First-principles data

At the PBE+U level, EuHfS3 (space group #62) shows a unit-cell volume (Z = 4) of 463.0 Å³.
At the r²SCAN level, AgSnY2 (space group #225) shows a unit cell volume (16 atoms) of 402.2 Å³.
At the HSE level, Ca3O12Sn4Sr (space group #6) shows a cell volume of 251.2 Å³ and a number of formula units Z of 1.
At the SevenNet-l3i5 (machine-learned potential) level, Zn3CdSe4 (space group Amm2) shows a cell volume V (16 atoms) of 423.3 Å³.
According to PET-MAD-S 1.6 (machine-learned potential), CsCl-type RuTi has a cell volume (Z = 1) of 29.03 Å³.
At the PET-OMat-S (machine-learned potential) level, Nb4NiRu5 (space group #12) shows a unit-cell volume of 309.0 Å³ and a number of formula units Z of 2.
At the SevenNet-l3i5 (machine-learned potential) level, AgH2NaO2 (space group #6) shows a cell volume (6 atoms) of 69.34 Å³.
According to r²SCAN+U, Ca2VO3 (space group C2/m) has a unit-cell volume of 295.2 Å³ and a number of formula units Z of 4.
According to MACE-MPA-0+D3(BJ) (machine-learned potential), Ga3InSb4 (space group #215) has a cell volume of 241.6 Å³ and a number of formula units Z of 1.
At the optB88-vdW level, As6Ca4NbTa (space group #5) shows a unit cell volume of 683.9 Å³ and a number of atoms in the cell of 24.
According to r²SCAN, CdDy (space group #221) has a cell volume of 53.44 Å³, a number of atoms in the cell of 2 and a volume per atom of 26.72 Å³.
According to r²SCAN+rVV10, AsIIn2Se (space group #31) has a unit-cell volume (10 atoms) of 322.4 Å³ and a volume per atom of 32.24 Å³.
According to r²SCAN+rVV10, F6Hg3Se2Ta (space group #164) has a conventional cell volume (12 atoms) of 255.0 Å³.
At the revPBE level, CdSnSi2O7 (space group C2) shows a unit cell volume (22 atoms) of 278.3 Å³.
At the r²SCAN+rVV10 level, InSbSn (space group #160) shows a unit cell volume (hexagonal axes) of 523.4 Å³ and a number of atoms in the cell of 18.
At the GGA-PBEsol level, dicopper oxide (space group #63) shows a cell volume (Z = 4) of 153.4 Å³.